AlIr₅Sc₂Si₂ [P4/mbm]; DFT (r2SCAN); reflectivity at 450 nm: 42 %; reflectivity at 550 nm: 52 %; reflectivity at 633 nm: 57 %; reflectivity at 650 nm: 58 %
Cu2Al [P-3m1]; DFT (r2SCAN); reflectivity at 450 nm: 55 %; reflectivity at 550 nm: 50 %; reflectivity at 633 nm: 39 %; reflectivity at 650 nm: 43 %
HfTaFeCo [F-43m]; DFT (r2SCAN); reflectivity at 450 nm: 50 %; reflectivity at 550 nm: 51 %; reflectivity at 633 nm: 52 %; reflectivity at 650 nm: 52 %
Cu₃NiCa₂ [P6₃/mmc]; DFT (r2SCAN); reflectivity at 450 nm: 54 %; reflectivity at 550 nm: 61 %; reflectivity at 633 nm: 64 %; reflectivity at 650 nm: 64 %
GaNi₂La [R-3m]; DFT (r2SCAN); reflectivity at 450 nm: 52 %; reflectivity at 550 nm: 54 %; reflectivity at 633 nm: 57 %; reflectivity at 650 nm: 57 %
Ga₇Ta₃ [C2/m]; DFT (r2SCAN); reflectivity at 450 nm: 52 %; reflectivity at 550 nm: 53 %; reflectivity at 633 nm: 53 %; reflectivity at 650 nm: 53 %
Ir₂BaBP [I4mm]; DFT (r2SCAN); reflectivity at 450 nm: 35 %; reflectivity at 550 nm: 36 %; reflectivity at 633 nm: 41 %; reflectivity at 650 nm: 42 %
molybdenum monoboride (MoB) [I4₁/amd]; DFT (r2SCAN); reflectivity at 450 nm: 54 %; reflectivity at 550 nm: 65 %; reflectivity at 633 nm: 66 %; reflectivity at 650 nm: 65 %
Nb2AuSn [P4/mmm]; DFT (r2SCAN); reflectivity at 450 nm: 46 %; reflectivity at 550 nm: 48 %; reflectivity at 633 nm: 53 %; reflectivity at 650 nm: 54 %
dinickel boride (Ni₂B) [Pnma]; DFT (r2SCAN); reflectivity at 450 nm: 49 %; reflectivity at 550 nm: 54 %; reflectivity at 633 nm: 59 %; reflectivity at 650 nm: 58 %
Sn₄Ir₄Sr₃ [I-43m]; DFT (r2SCAN); reflectivity at 450 nm: 40 %; reflectivity at 550 nm: 44 %; reflectivity at 633 nm: 41 %; reflectivity at 650 nm: 40 %
AlZn₃Ag₂ [C2/m]; DFT (r2SCAN); reflectivity at 450 nm: 80 %; reflectivity at 550 nm: 78 %; reflectivity at 633 nm: 79 %; reflectivity at 650 nm: 79 %
AlGaSr [P-6m2]; DFT (r2SCAN); reflectivity at 450 nm: 39 %; reflectivity at 550 nm: 30 %; reflectivity at 633 nm: 53 %; reflectivity at 650 nm: 54 %
Ru₅ScY₄ [P4/mmm]; DFT (r2SCAN); reflectivity at 450 nm: 35 %; reflectivity at 550 nm: 43 %; reflectivity at 633 nm: 44 %; reflectivity at 650 nm: 44 %
CuNi3Se8 [C2/m]; DFT (r2SCAN); reflectivity at 450 nm: 57 %; reflectivity at 550 nm: 62 %; reflectivity at 633 nm: 63 %; reflectivity at 650 nm: 63 %
Ca5Cu3 [I4/mcm]; DFT (r2SCAN); reflectivity at 450 nm: 58 %; reflectivity at 550 nm: 68 %; reflectivity at 633 nm: 72 %; reflectivity at 650 nm: 73 %